Simulation summary

## Ta2Pd9Zn [P4/mmm, tetragonal]
DFT-r2SCAN results
ε2 at 0.5 eV excluding the intraband (Drude) term: 14
ε2 at 0.75 eV excluding the intraband (Drude) term: 18
ε2 at 1 eV excluding the intraband (Drude) term: 25
ε2 at 1.25 eV excluding the intraband (Drude) term: 35
ε2 at 1.5 eV excluding the intraband (Drude) term: 45
ε2 at 2 eV excluding the intraband (Drude) term: 41

## Y2Pt3Al5 [Cmc21, orthorhombic]
DFT-r2SCAN results
ρλ figure of merit along the worst transport axis: 77.6 ×10⁻¹⁶ Ω m²

## Hf2MnSi2 [P4/mbm, tetragonal]
DFT-r2SCAN results
ε2 at 3 eV excluding the intraband (Drude) term: 13
ε2 at 5 eV excluding the intraband (Drude) term: 9.8

## RbK2CaI5 [Immm, orthorhombic]
r²SCAN+SOC results
r2SCAN Eg w/ SOC: 3.79 eV

## CsBiSSe [R3m, rhombohedral]
DFT-r2SCAN results
enthalpy of formation: -0.9 eV/atom

## ScMn2Ga5 [I4/mmm, tetragonal], FM spin arrangement
TM results
net magnetization: 0.6 μ_B/atom

## FrMo(SO4)2 [P-3, trigonal]
r²SCAN+U results
width of the fully spin-polarized energy window below the VBM: 1.44 eV
CBM offset between the two spin channels: 0.13 eV

## melt-quenched amorphous aluminum silicon oxynitride (Al0.63Si0.37O1.421N0.176)
r²SCAN+rVV10 results
remark: a learned potential made the glass
harmonic specific heat at 500 K: 0.996 J g⁻¹ K⁻¹
harmonic specific heat at 600 K: 1.06 J g⁻¹ K⁻¹